DFT results

Experimentally, ZrSi (phase not stated) has a linear thermal expansion coefficient of 8.3 10⁻⁶/K. Calculations on beta-zirconium monosilicide with r2SCAN meta-GGA yield a degree of cancellation of the positive thermal expansivity contribution by negative-γ phonon modes at T = 300 K (r2SCAN meta-GGA) of 0.00 % and a r2SCAN full-QHA average linear CTE at 300 K of 7.7 ppm/°C.